Computed values

crystal  symmetry  functional  result
zinc chloride  P-3m1  r2SCAN  cell volume 66.63 Å³; number of formula units Z 1; volume per atom 22.21 Å³
Ga<sub>2</sub>PAs  P3m1  GFN1-xTB (tight binding)  cell volume V 185.9 Å³; number of atoms in the cell 8
ZrNbWN<sub>5</sub>  Cmc2<sub>1</sub>  r2SCAN  unit cell volume (32 atoms) 422.4 Å³
Hf<sub>2</sub>Ge  I4/mcm  r2SCAN  conventional cell volume (12 atoms) 229.1 Å³; volume per atom 19.09 Å³
Rb<sub>3</sub>MgH<sub>5</sub>  P4/mmm  r2SCAN  cell volume (9 atoms) 174.9 Å³
GeSi3  I-42d  GFN1-xTB (tight binding)  unit cell volume (16 atoms) 360.9 Å³
YCd<sub>3</sub>  Fm-3m  PET-OMat-S (machine-learned potential)  unit cell volume 372.4 Å³; number of atoms in the cell 16
InBAsP  I212121  PBE  unit cell volume 310.4 Å³; number of atoms in the cell 16
Tl<sub>2</sub>Sn<sub>2</sub>S<sub>3</sub>  C2/m  PET-MAD-S 1.6 (machine-learned potential)  unit cell volume (14 atoms) 383.2 Å³
CdMg<sub>3</sub>SeTe<sub>2</sub>S  Pmm2  LDA  cell volume 227.5 Å³; number of formula units Z 1
β-MnS  F-43m  r2SCAN  unit cell volume (8 atoms) 170.2 Å³
Co<sub>7</sub>H  R-3m  r2SCAN  unit cell volume (hexagonal axes, 24 atoms) 231.8 Å³